DFT results

According to r2SCAN meta-GGA, orthorhombic Ti$_{2}$TaB$_{4}$ [Imm2] has a unit cell volume (14 atoms) of 138.2 Å³.
At the MACE-MPA-0 (machine-learned potential) level, half-Heusler HfNiSi shows a unit cell volume (12 atoms) of 191.7 Å³.
At the DFT-LDA level, orthorhombic B$_{4}$N$_{3}$P [Imm2] shows a unit cell volume of 163.5 Å³, a number of atoms in the cell of 16 and a volume per atom of 10.22 Å³.
According to SevenNet-l3i5 (machine-learned potential), rhombohedral PdAu [R$\bar{3}$m] has a unit cell volume (hexagonal axes, 6 atoms) of 100.6 Å³ and a volume per atom of 16.77 Å³.